Simulation summary

Crystal	Symmetry	Functional	Remark	Result
Ba6Ag2Zn	Immm	r²SCAN	-	net magnetic moment 0.12 μB per formula unit
Cu1 S2 Y3	Immm, #71	r²SCAN	-	magnetic moment 0.34 μB per formula unit
cobalt antimonate (CoSb2O6)	P42/mnm, #136	rSCAN	other calculations of this phase find no net moment	net moment 3.01 μB/formula unit
NiZrF6	R-3	PBEsol+U	other calculations of this phase find no net moment	total magnetic moment 2.0 μB/formula unit
F5 Fe1 Li2	C2/c, #15	r²SCAN+U	-	total spin moment 0.00 μB per formula unit
Ni4B3	Pnma	PBEsol	-	net magnetic moment 0.00 μB/formula unit
Co1 Ni3 Pd3 V1	P-4m2, #115	PBEsol	another spin order may be lower	total spin moment 3.22 μB per formula unit
Pt1 Te4 Ti2	C2/m, #12	r²SCAN+rVV10	the magnetic order is undecided	total spin moment 0.22 μB/formula unit
Er2 Ge1 S1	R-3m, #166	r²SCAN	4f moments left out	total spin moment 0.00 μB per formula unit
C15 ZrFe2	Fd-3m, #227	PBE	-	net moment 3.07 μB/formula unit
LuB3O6	P21	PBE	-	magnetic moment per formula unit 0.00 μB
Ac1 Cs2 N3 Te2	P-3m1, #164	r²SCAN+rVV10	-	total magnetic moment per formula unit 0.00 μB
Al2 S4 Ti1	P-4m2, #115	HSE06+D3	-	total spin moment per formula unit 0.00 μB
Mg1 Pt1 Sn2	R3m, #160	r²SCAN	-	total spin moment 0.00 μB per formula unit
N6 Sc1 Ti5	C2/m, #12	r²SCAN	-	net magnetic moment 0.00 μB per formula unit
Al1 O2 Sn1	P-3, #147	r²SCAN+rVV10	-	magnetic moment per formula unit 0.00 μB